We ran PBEsol on NaLaSn₂O₆ (space group I-42m) and found that its volume of the unit cell is 257.4 Å³ and its number of atoms in the cell is 20. When RbCd7Tl3In3Sb13 (space group R3m) is calculated with r2SCAN+rVV10, the unit-cell volume (hexagonal axes, 81 atoms) is 2654 Å³ and the volume per atom is 32.76 Å³. When Zn₄Be₁₂PoSe₁₅ (space group Cm) is calculated with r2SCANh, the volume of the unit cell (Z = 2) is 1212 Å³. We ran PET-MAD-S 1.6 (machine-learned potential) on WS₃ (space group Imma) and found that its conventional cell volume (16 atoms) is 303.7 Å³.